First-principles data

Crystal & Space group & Method & Result \\
\hline
FeMn₄Ge₃ & P3̄1m, #162 & r2SCAN & unit cell volume (16 atoms) 221.8 Å³ \\
AlGeAs & P3m1 & r2SCAN & unit cell volume 138.1 Å³; number of formula units Z 2 \\
PtHfGe₂ & Pmn2₁, #31 & PET-OMAD-S (machine-learned potential) & unit cell volume (8 atoms) 140.3 Å³ \\
Ni₂Co₂WSi₇ & R3m, #160 & SevenNet-l3i5 (machine-learned potential) & unit cell volume (hexagonal axes) 481.9 Å³; number of formula units Z 3; volume per atom 13.39 Å³ \\
marcasite FeS2 & Pnnm & r2SCAN+SOC & unit cell volume (Z = 2) 80.88 Å³; volume per atom 13.48 Å³ \\
beta-tin silicon & - & LDA & unit cell volume 59.81 Å³; number of atoms in the cell 4; volume per atom 14.95 Å³ \\
Zr₅Sc₄ & I4/mmm, #139 & PET-MAD-S 1.6 (machine-learned potential) & unit cell volume (Z = 2) 434.8 Å³ \\
AgHf₂ & Fmmm, #69 & PBE & unit cell volume (12 atoms) 249.5 Å³ \\